Calculated properties

At the PET-OMat-S (machine-learned potential) level, Fe4Co3Pt2 (Imm2) shows a G_Hill of 54.29 GPa, an E_Hill of 144.4 GPa, a Poisson's ratio (Hill) of 0.330, a longitudinal sound speed in the polycrystalline material of 4.281 km s⁻¹, a polycrystalline transverse sound velocity of 2.158 km s⁻¹ and a Debye temperature from elastic wave velocities of 310.3 K.